DFT results

Mg2PdAu4 (space group I4/mmm, tetragonal) | r2SCAN meta-GGA | volume-specific absorption cross-section σ_abs/V of a small sphere in H₂O (400–700 nm) 22 μm²/μm³ | volume-specific absorption cross-section σ_abs/V of a small sphere in H₂O (700–1350 nm) 3.3 μm²/μm³
SrGeTeO6(0001) with a WSe2(0001) overlayer | r²SCAN+rVV10 with HSE06 band edges | E_v(WSe2) - E_v(SrGeTeO6) 0.821 eV | E_c(WSe2) - E_c(SrGeTeO6) -3.01 eV
wurtzite AlN (space group P63mc), Ca on Al's site next to a vacancy of Al | r2SCAN meta-GGA (remark: Ca_Al–v_Al(+2) can rearrange into a lower defect; the host may rearrange around Ca_Al–v_Al(+2); Ca_Al–v_Al can rearrange into a lower defect; v_Al can rearrange into a lower defect) | pair binding energy (positive means attraction) for Ca_Al^{•} + Va_Al^{•} ⇌ (Ca_Al-Va_Al)^{••} 1.48 eV
Sr2La4Sb3N2 (space group I4/mmm, tetragonal) | r²SCAN+rVV10 | average volume of strontium atoms by Bader partitioning 21.6 Å³ | average volume of lanthanum atoms by Bader partitioning 22.9 Å³ | average volume of antimony atoms by Bader partitioning 51.0 Å³ | average volume of nitrogen atoms by Bader partitioning 18.6 Å³
Ba2Zr6BCl17 (space group I4/m), at 300 K | r²SCAN+rVV10 | median phonon mean free path for heat conduction 15 nm | thermal-conductivity-weighted median phonon group velocity 1.6 km/s | median τ_ph (heat carriers) 8.9 ps
MgCdTe2 (space group P-4m2, tetragonal), manganese-for-magnesium substitution (Mn_Mg), in the growth that favours it most | r²SCAN+rVV10 with HSE06 band edges (remark: further charges may be stable) | formation energy (charge -1, Fermi level at VBM) 2.99 eV
HgMg3Se2Te2 (space group R3m, rhombohedral) | MACE-MPA-0 (machine-learned potential) | wavenumber of the lowest-lying optical phonon at the Brillouin zone centre (negative if imaginary) 23.59 cm^-1
Ni2GaAs (space group Pmn21, orthorhombic) | the RPA on the bulk modulus (on r²SCAN's orbitals) | random phase approximation (RPA) bulk modulus B 134 GPa